HSE12 gives a Co_Fe center in CuFeI4 [C2, No. 5] (1 out of 6) a calculated largest energy gap near the Fermi level of 1.333 eV, a net spin magnetisation per cell of 1 Bohr magnetons and a largest single-site spin moment (m_max) of 3.890 Bohr magnetons.
DFT-HSE06 predicts that Co3Pt5 [Pmm2] (on the lattice of Co3Ni5) has a calculated Eg of 0.00 eV.
r2SCAN+rVV10 gives Zn2(O2)F4 [C2/m, No. 12] a calculated minimum direct energy gap of 2.88 eV.
RPA@r2SCAN gives PtIrSi [F-43m] an E_f of -0.62 eV/atom.
DFT-r2SCAN predicts that LaCO(010) [C2/m, No. 12] (film thickness 4.0 Å) has a surface ionization potential (IP) of 5.16 eV.
Experimentally, ZnIn2S4 (P63mc) has an optical gap of 2.44 eV (hexagonal, powder, hydrothermal flower-like particles about 1 um across, approximate value, UV-vis diffuse reflectance). HSEsol predicts that zinc indium sulfide [P63mc, No. 186] has a calculated minimum direct energy gap of 1.089 eV.
r2SCAN+rVV10 gives Li2Mg[B6O7(OH)6]2·2H2O [P-1, No. 2] a closest H–O contact distance of 0.97 Å, a closest B–O contact distance of 1.36 Å, a closest Li–O contact distance of 1.89 Å and a closest Mg–O contact distance of 2.00 Å.
MACE-MPA-0 (machine-learned potential) gives ZrV2C2 [R-3m] a bulk modulus B0 of 189 GPa.
DFT-r2SCAN predicts that Cu3VSeS3 [R3m, No. 160] has a maximum Pockels coefficient r_max of 0.51 pm/V, a largest EO figure of merit n³r of 9.66 pm/V and a largest electro-optic n³r normalised to the permittivity along the field of 1.30 pm/V.
HISS gives CaMgZnSi2 [I-4m2, No. 119] a cell volume per atom of 19.6 Å3/atom.
HSE06 with spin–orbit coupling predicts that ZrTiSe4 [P2/m] has an intrinsic carrier density at 300 K of 1.1e+17 cm^-3, an intrinsic carrier density at 600 K of 4.2e+18 cm^-3 and an intrinsic carrier density at 900 K of 2.2e+19 cm^-3.
DFT-r2SCAN gives FePd3 [R-3m, No. 166] an EFG tensor eigenvalue Vzz for Fe of -2.03 ×10²¹ V/m² and an EFG asymmetry parameter η at the Fe site of 0.00.
DFT-r2SCAN gives Y5Al3 [I4/mcm, No. 140] a plasma frequency of 2.34 eV, a Fermi-surface rms average of vF of 2.76 ×10⁵ m/s, a ρ0 × λ of 26.6 ×10⁻¹⁶ Ω m², a minimum plasma frequency of 1.76 eV, a largest principal plasma frequency of 3.20 eV and a ρλ product along the best axis of 15.1 ×10⁻¹⁶ Ω m².
DFT-r2SCAN gives HfZr3C2Se2 [P3m1, No. 156] an average atomic basin volume of hafnium from Bader analysis of 12.7 Å^3, an average atomic basin volume of zirconium from Bader analysis of 13.1 Å^3, an average atomic basin volume of carbon from Bader analysis of 15.3 Å^3 and an average atomic basin volume of selenium from Bader analysis of 24.0 Å^3.
r2SCAN+rVV10 gives C16H22Br2N2 [P-1, No. 2] an E_f of -0.12 eV/atom.
DFT-r2SCAN predicts that MgPt2Au [P4/mmm, No. 123] has a cell volume per atom of 15.8 Å3/atom.
r2SCAN with HSE06 band edges gives a Si_B center in takedaite (calcium orthoborate) a number of unpaired electrons in the +1 charge state of 0.00, a number of unpaired electrons in the 0 charge state of 1 and a number of unpaired electrons in the -1 charge state of 0.00.
r2SCAN+U predicts that CoV2O6·4H2O [C2/c] has a net spin moment of 0.14 Bohr magnetons per atom.
r2SCAN+rVV10 predicts that (NO2)RhF6 [P2/m, No. 10] has an electron density-of-states effective mass of 15 m_e, an effective density of states at the conduction band edge at 300 K of 1.5e+21 cm^-3, an energy difference from the first conduction band to the next with the same spin of 0.00 eV, a hole effective mass mh* of 46 m_e, a density of states effective mass of holes of 27 m_e and a VB effective density of states at 300 K of 3.4e+21 cm^-3.
r2SCAN+rVV10 predicts that PdBiSb [P21/m] has a real dielectric function ε1(633 nm) of -7.3 and an Im(ε) at 633 nm of 24.
perturbation theory (r2SCAN) predicts that Sn2SeS [Pmc21, No. 26] has an electronic dielectric constant supplied to AMSET of 13.9.
r2SCAN with HSE06 band edges gives a K_Ba center in Ba3(VO)2(PO4)4 [P-1, No. 2] (Wyckoff site 2i, x = 0.42, y = 0.79, z = 0.41) (remark: further charges may be stable) a 0–0 transition energy for electron capture starting from charge state 0 of 2.04 eV, a lattice relaxation energy for electron capture by the 0 charge state of 1.14 eV, an avg. phonon energy (e⁻ capture at q = 0) of 72 meV, a Huang–Rhys factor S (lower bound, electron capture, q = 0) of 15.8 and an emission peak energy for radiative electron capture in charge state 0 of 0.90 eV.
r2SCAN+U predicts that Sr2La2MgMnO8 [Pmm2] has a spacing between the uppermost valence band and the next one of like spin of 0.00 eV.
r2SCAN+rVV10 predicts that Fr2LiBiBr6 [Fm-3m, No. 225] has an EFG tensor eigenvalue Vzz for Fr of 0.00 ×10²¹ V/m², an EFG tensor eigenvalue Vzz for Li of 0.00 ×10²¹ V/m², an EFG tensor eigenvalue Vzz for Bi of 0.00 ×10²¹ V/m², an EFG tensor eigenvalue Vzz for Br of 23.3 ×10²¹ V/m², an EFG asymmetry parameter η at the Br site of 0.00 and a magnitude of the Br quadrupole coupling constant of 174 MHz.
r2SCAN+rVV10 with HSE06 band edges predicts that a Pnma BiF3(100)/Fm-3m PbS(111) stack has a hole barrier from BiF3 into PbS of -3.48 eV.
r2SCAN+rVV10 predicts that AuSbPo [C2/c, No. 15] has a closest Au–Sb contact distance of 2.70 Å and a closest Au–Po contact distance of 2.83 Å.
Measurements on unstrained HoCo3B2 (phase not stated) find an ordered moment of 5.08 μB (for Ho, 4.5 K, neutron diffraction). PBEsol+SOC gives HoCo3B2 [P6/mmm, No. 191] (uniaxially strained by +1.5% along [11-20]) a largest single-site spin moment (m_max) of 3.567 Bohr magnetons.
r2SCAN+rVV10 gives NbS2Cl2 [C2/m] a root-mean-square displacement of niobium atoms along a at 298 K of 0.082 Å, a b-axis RMS displacement of Nb at 298 K of 0.073 Å, a root mean square atomic displacement (Nb, ∥ c, 298 K) of 0.103 Å, a root-mean-square displacement of sulfur atoms along a at 298 K of 0.107 Å, a b-axis RMS displacement of S at 298 K of 0.101 Å and a root mean square atomic displacement (S, ∥ c, 298 K) of 0.125 Å.
r2SCAN+D3(BJ) predicts that O1-nickel dioxide (+3.6% shear, axes [1-100] and [0001]) has a ΔE vs. the undeformed cell of 0.359 meV per atom and a shear stress component of 0.306 GPa.
DFT-r2SCAN gives K2SnSi6O15 [P-1, No. 2] an electron density-of-states effective mass of 0.54 m_e, an effective density of states at the conduction band edge at 300 K of 9.9e+18 cm^-3, an energy offset of the second conduction band from the first of 1.95 eV, a hole effective mass mh* of 5.0 m_e, a density of states effective mass of holes of 6.0 m_e and a VB effective density of states at 300 K of 3.7e+20 cm^-3.
DFT-r2SCAN gives the 121Sb nuclear gamma resonance (NGR) spectrum of Ni2ScSbO6 [R3, No. 146] a Sb isomer shift relative to InSb of 7.52 mm/s, a signed quadrupole coupling constant (QCC) of Sb of -0.59 mm/s, an EFG tensor eigenvalue Vzz for Sb of 1.34 ×10²¹ V/m² and an EFG asymmetry parameter η at the Sb site of 0.00.
PET-OMat-S (machine-learned potential) predicts that MnBi2 [Pnnm] (remark: not the ground state) has a bulk modulus B0 of 52 GPa.